Calculated properties

With r2SCAN meta-GGA, we obtain for SnB5O7F3 [No. 36] a formation energy of -2.58 eV per atom.
Measurements on SbSI (phase not stated) find a formation enthalpy of -25.4 kcal/mol, or -0.367 eV/atom (vapour pressure measurement). Calculations on paraelectric SbSI with r2SCAN+D4 yield a formation energy of -0.37 eV per atom.
Calculations on Sc3ZrCu2 [No. 227] with r2SCAN+rVV10 yield a formation energy of -0.17 eV per atom.
Calculations on In3GaP3As [No. 160] with DFT (PBEsol) yield a formation energy of -0.22 eV per atom.
With r2SCAN meta-GGA, we obtain for Rh2Ir [P-3m1] a formation energy of -0.02 eV per atom.
Calculations on Sc4GaGeO [Cmcm] with r2SCAN meta-GGA yield a formation energy of -1.43 eV per atom.
With MACE-MPA-0 (machine-learned potential), we obtain for Ni6InSb [No. 187] a formation energy of -0.11 eV per atom.
With r2SCAN meta-GGA, we obtain for LiGaS2 [P-4m2] a formation energy of -1.19 eV per atom.
With HSE06 hybrid DFT, we obtain for ordered Zn0.5Cd0.5Sb2 [No. 7] a formation energy of -0.09 eV per atom.
Calculations on CdSnTeO6 [P312] with r2SCAN meta-GGA yield a formation energy of -1.42 eV per atom.
Calculations on MgZnNi4O8 [C2/m] with r2SCAN+U yield a formation energy of -1.37 eV per atom.
With r2SCAN meta-GGA, we obtain for MgIn2N2 [No. 194] a formation energy of -0.36 eV per atom.
With r2SCAN meta-GGA, we obtain for TiWN3 [No. 12] (without spin polarization) a formation energy of -1.03 eV per atom.
Calculations on TaNb6Ru5 [No. 65] with r2SCAN meta-GGA yield a formation energy of -0.24 eV per atom.
Calculations on NbZrCN [R3m] with RPA@r2SCAN yield a formation energy of -1.19 eV per atom.
With r2SCAN+rVV10, we obtain for PtIn2Se5 [No. 166] a formation energy of -0.56 eV per atom.
With r2SCAN meta-GGA, we obtain for GdMgPd [No. 189] a formation energy of -0.65 eV per atom.
Calculations on CaZr2F11 [No. 72] with r2SCAN meta-GGA yield a formation energy of -3.72 eV per atom.
Calculations on MoZn [No. 11] with r2SCAN meta-GGA yield a formation energy of 0.05 eV per atom.
Calculations on C22H32Se4 [P-1] with r2SCAN+D3(BJ)-ATM yield a formation energy of -0.08 eV per atom.
With DFT-LDA, we obtain for ZrPtAg [I4mm] a formation energy of -0.68 eV per atom.
Calculations on Ti2TaSb [P42/mmc] with r2SCAN meta-GGA yield a formation energy of -0.31 eV per atom.
With r2SCAN meta-GGA, we obtain for W3Ir [Pm-3n] a formation energy of -0.01 eV per atom.
With r2SCAN meta-GGA, we obtain for Ca2TaIr4Ge3 [No. 115] a formation energy of -0.70 eV per atom.